Within GGA-PBEsol, TlCdRbCl6 (P312, No. 149) is found to have a GH of 5.68 GPa, a Young's modulus (Voigt–Reuss–Hill average) of 15.16 GPa, an elastic stiffness constant C11 of 31.65 GPa, an elastic stiffness constant C12 of 17.61 GPa and an elastic stiffness constant C13 of 10.66 GPa.
Within GGA-PBEsol, Y8CoIr3Pd2 (Pm) is found to have a V/N of 21.9 Å³/atom.